Computed values

When TaWSe₃Te (P3m1) (biaxially strained by +1.5% in the (0001) plane) is calculated with r2SCAN+rVV10, the lattice parameter a is 3.481 Å, the unit-cell edge length c is 13.28 Å, the density is 8.689 g/cm³, the mean nearest-neighbour (NN) spacing is 2.608 Å, the minimum first-shell coordination distance d_min of Se is 2.572 Å and the longest Se–neighbour distance in the first coordination sphere is 2.576 Å.

We ran r2SCAN on Mn₄Pd₅Ag (Pmmm) (remark: metallic, and in good metals electrons carry most of the heat) and found that its B/G is 2.23, its longitudinal wave speed c_L is 4.86 km/s, its shear-wave speed c_s is 2.58 km/s, its average speed of sound is 2.88 km/s, its Debye temperature (Θ_D) is 348 K and its minimum lattice contribution to the thermal conductivity is 0.92 W/m-K.

When SrCuSeF (P4/nmm) is calculated with r2SCAN, the averaged Sr self-IFC is 103 N/m, the averaged Cu self-IFC is 32 N/m, the averaged Se self-IFC is 100 N/m and the averaged F self-IFC is 78 N/m.

We ran r2SCAN on M'-DyTaO₄ (T = 300 K) and found that its lattice thermal conductivity (κ_l) along [100] is 8.0 W/m-K, its b-direction phonon thermal conductivity k_ph is 5.1 W/m-K and its lattice part of the thermal conductivity along c is 8.0 W/m-K.

We ran r2SCAN on Pd₇Pt₂In₃ (Fmmm) and found that its DOS at E_F is 0.41 per eV per atom.

When Mg₄Se₃Te (R3m) is calculated with r2SCAN, the mean atomic volume is 28.0 A^3/atom.

We ran HSE06+D3(BJ) on In8Te2Se3S3 (Pm) and found that its calculated largest gap near E_F is 1.272 eV and its calculated HOMO-LUMO energy gap ΔE_HL is 1.272 eV.

We ran r2SCAN+U on Ce₅Nb₂O₁₂ (C2/m) and found that its mean atomic volume is 15.2 A^3/atom.

When Mg₅VO₆ (C2/m) is calculated with r2SCAN+U and HSE06, the total (electronic + ionic) dielectric constant is 9.5.

We ran PBEsol on ZnO (P63mc) (-1% biaxial strain in the (11-20) plane) and found that its elastic strain energy is 1.327 meV per atom and its ⟨σ_∥⟩ (tension positive) is -1.777 GPa.

We ran r2SCAN on Na₂In₂B₂P₄O₁₆(OH)₂ (P2₁/c) and found that its elastic stiffness C11 is 124 GPa, its elastic stiffness C12 is 39.1 GPa, its elastic stiffness C13 is 34.0 GPa, its elastic stiffness C22 is 155 GPa, its elastic stiffness C23 is 46.0 GPa and its elastic stiffness C33 is 106 GPa.

When ScZrIr6 (P4/mmm) is calculated with r2SCAN, the interband contribution to ε_2 at 3 eV is 20 and the interband contribution to ε_2 at 5 eV is 13.

When the point defect Al(Zn) in Cu₂ZnGeSe₂S₂ (Pmn2₁) (in the growth regime where the defect forms most readily) is calculated with r2SCAN with HSE06 band edges (remark: further charges may be stable), the formation energy E_f of the defect with charge +1 for a Fermi level at the top of the valence band is 0.02 eV.

When Ti₂Mn₃Al (P4/mmm) is calculated with r2SCAN, the Al NQCC (absolute value) is 5.47 MHz and the highest Al NQR frequency is 1.64 MHz.

When SrAmTiO4 (I4mm) is calculated with HSE06, the calculated band gap is 0.75 eV.

When LaSb₂O₄I (P4/mmm) is calculated with HSE06, the calculated minimum vertical band gap is 1.882 eV, the directionally averaged hole effective mass (harmonic mean) is 0.549 m₀, the elastic modulus C11 is 165.6 GPa, the elastic modulus C12 is 72.82 GPa, the elastic modulus C13 is 31.63 GPa and the elastic modulus C33 is 82.56 GPa.

When Ni₂₇Os₂O₃₀ (P-1) is calculated with r2SCAN+U, the magnetic moment is 0.03 μB/atom.

We ran LDA on Al₂AsSbO₈ (Cmmm) and found that its directionally averaged hole effective mass (harmonic mean) is 1.263 m₀, its VRH shear modulus G is 141.4 GPa, its VRH-averaged elastic modulus E is 353.0 GPa, its ν_VRH is 0.248 and its polycrystalline longitudinal elastic wave velocity v_l is 8.693 km/s.

When I41md TaP(001) on Cmcm SnSe(010) is calculated with r2SCAN+rVV10, the shortest nearest-neighbor distance across the interface is 2.68 Å and the interface dipole potential is 0.902 eV.

When conduction electrons in Na₂BeB₂O₅ (C2/c) is calculated with HSE06 + SOC, the peak τ-scaled power factor σS²/τ at 300 K is 3.2 ×10¹⁰ W/(m K² s), the peak τ-scaled power factor σS²/τ at 600 K is 8.8 ×10¹⁰ W/(m K² s) and the peak τ-scaled power factor σS²/τ at 900 K is 16 ×10¹⁰ W/(m K² s).

When Pm-3m NdHg(110) on Pnma BaCu2Se2(001) is calculated with r2SCAN+rVV10, the shortest nearest-neighbor distance across the interface is 2.56 Å and the interface dipole potential is -1.20 eV.

When hole self-trapping in BeCdGe₂P₄ (I-4) is calculated with r2SCAN (remark: no self-trapped carrier was found), the trapping energy is 0.00 eV.

When PtAuIn₃ (P2/m) is calculated with PBEsol, the mean atomic volume is 20.9 A^3/atom.

When LaNiPdGa (P-3m1) is calculated with r2SCAN, the hyperbolic window width is 0.00 eV and the average interband ε₂ between 800 and 2500 nm is 29.

When NbP₂S₈ (P-4n2) is calculated with phonons at Γ and the response to a field (r2SCAN), the static dielectric constant ε_s (AMSET input) is 6.3 and the effective phonon energy for polar optical scattering is 42 meV.

When ScIrAl (P-62m) is calculated with r2SCAN, the heat of formation is -1.02 eV/atom.

When CaLa₂P₂ (P4/mbm) is calculated with r2SCAN+rVV10, the elastic stiffness C11 is 118 GPa, the elastic stiffness C12 is 40.7 GPa, the elastic stiffness C13 is 36.4 GPa, the elastic stiffness C33 is 138 GPa, the elastic stiffness C44 is 39.2 GPa and the elastic stiffness C66 is 46.8 GPa.

We ran r2SCAN on La₂In₃Al₂ (C2/m) and found that its ⟨q_Bader⟩(La) is 1.29 e, its ⟨q_Bader⟩(In) is -0.73 e and its ⟨q_Bader⟩(Al) is -0.19 e.

When K3MoF6 (Fm-3m) is calculated with r2SCAN+U (remark: has imaginary modes), the softest phonon mode frequency (negative if unstable) is -105 cm^-1 and the highest lattice vibrational frequency is 557 cm^-1.

We ran r2SCAN+rVV10 on RbSn4S8 (C2/m) (at 600 K) and found that its median speed of the phonons responsible for heat conduction along the hardest heat-flow direction is 1.1 km/s and its median phonon scattering time for heat-carrying modes in the direction of poorest heat conduction is 7.7 ps.

We ran HSE12s on the (010) surface of In2B2PAs3 (Cm) (3.7 Å film) (remark: doubtful: it includes the strain energy of another functional's geometry) and found that its surface formation energy is 0.21 J/m^2.

When Y₃Mg₃Ag₂Al (P-62m) is calculated with r2SCAN, the ρλ along the worst axis is 23.5 ×10⁻¹⁶ Ω m².